First-principles data

- amorphous Zr0.6Si0.4O1.71N0.19 on GaN: r2SCAN (remark: a learned potential made the glass) insulator density 3.96 g/cm³, insulator's optical permittivity 3.60
- rhombohedral Ga5In2P3As4 (R3m, no. 160): PET-OMAD-S (machine-learned potential) lowest optical phonon at the zone centre (negative if imaginary) 29.62 cm⁻¹
- monoclinic Sr2Rh2P (strontium rhodium phosphide) (C2/c, no. 15): r2SCAN (remark: metallic, and in good metals electrons carry most of the heat) bulk over shear modulus 2.45, longitudinal sound speed 3.98 km/s, transverse sound speed 2.05 km/s, mean sound speed 2.29 km/s, Debye temperature 244 K, minimum lattice thermal conductivity 0.57 W/(m K)
- AuAsO₄ (C2/c), Ce on the Au site: DD-RSH-CAM transition level above valence band (-1/-2) 4.68 eV, transition level below conduction band (-1/-2) 0.97 eV
- Li2Ca11Si4S14 (P-3m1): r²SCAN+rVV10 magnetic moment 0.00 μB/atom
- tetragonal Nb2La2O5S2 (I4/mmm, no. 139): r2SCAN plasma frequency 2.54 eV, rms Fermi velocity 4.74 ×10⁵ m/s, resistivity times mean free path 36.7 ×10⁻¹⁶ Ω m², lowest plasma frequency 0.02 eV, highest plasma frequency 3.11 eV, resistivity times mean free path along best axis 24.5 ×10⁻¹⁶ Ω m²
- orthorhombic In3SbS2 (Pmn2_1, no. 31): r²SCAN+rVV10 plasma frequency 4.63 eV, rms Fermi velocity 8.15 ×10⁵ m/s, resistivity times mean free path 20.1 ×10⁻¹⁶ Ω m², lowest plasma frequency 3.17 eV, highest plasma frequency 5.31 eV, resistivity times mean free path along best axis 15.3 ×10⁻¹⁶ Ω m²
- shandite (Pb2Ni3S2), Vac(S)[0] center, 28-atom supercell, referenced to the pure elements: r2SCAN formation energy 2.97 eV
- orthorhombic intermetallic Y6PdZn5 (Immm, no. 71): r2SCAN volume 22.4 Å³/atom
- tetragonal Ga2Ir4Ba4SiGe (I4mm, no. 107): r2SCAN density of states within about 0.4 eV of the Fermi level 0.526 states/eV per atom
- triclinic C8H11Br3Ti (P-1, no. 2): r²SCAN+rVV10 shifted to the HSE06 gap refractive index at 589 nm (at 48° from a) 1.90, refractive index at 589 nm (at 6° from b) 1.94, refractive index at 589 nm (at 39° from c) 1.94
- tetragonal ordered Ta0.5Nb0.5W (P4/mmm, no. 123), (110) face, film 6.8 angstroms in thickness: PBEsol work function 4.81 eV